Ba5 Nb4 O15 in P-3m1, no. 164 by MACE-MPA-0 (machine-learned potential) => conventional cell volume (Z = 1) 361.4 Å³
Ga2 Mg1 S3 Se1 in P1, no. 1 by SOGGA => conventional cell volume 155.5 Å³, number of atoms in the cell 7
MnCu3 in P4/mmm by PBE (remark: not the ground state) => conventional cell volume 50.05 Å³, number of formula units Z 1
P4 Sn3 in P-43m, no. 215 by PET-OMat-S (machine-learned potential) => conventional cell volume 180.7 Å³, number of formula units Z 1
Al2 As1 In8 P1 Sb8 in C222, no. 21 by MACE-MPA-0 (machine-learned potential) => conventional cell volume (40 atoms) 1322 Å³, volume per atom 33.05 Å³
Ca1 Pt3 Sr1 Zn1 in R3m, no. 160 by r2SCAN => conventional cell volume (hexagonal axes) 344.0 Å³, number of atoms in the cell 18
Co1 Fe6 Ni1 Pt2 in P4mm, no. 99 by PBEsol => conventional cell volume 120.1 Å³, number of atoms in the cell 10, volume per atom 12.01 Å³
antimony dioxide in P4₂/mnm, no. 136 by r2SCAN => conventional cell volume (6 atoms) 80.92 Å³, volume per atom 13.49 Å³
C4 Th1 in C2/m, no. 12 by r2SCAN => conventional cell volume 242.0 Å³, number of atoms in the cell 20
Ca1 Co2 Ga1 Y1 in Imm2, no. 44 by r2SCAN => conventional cell volume (10 atoms) 183.1 Å³
As8 Ni8 Ru1 Zr7 in Pm, no. 6 by r2SCAN => conventional cell volume 361.7 Å³, number of atoms in the cell 24
Hg1 S4 Si1 Sr1 in Ama2, no. 40 by HSE06 => conventional cell volume (28 atoms) 685.7 Å³, volume per atom 24.49 Å³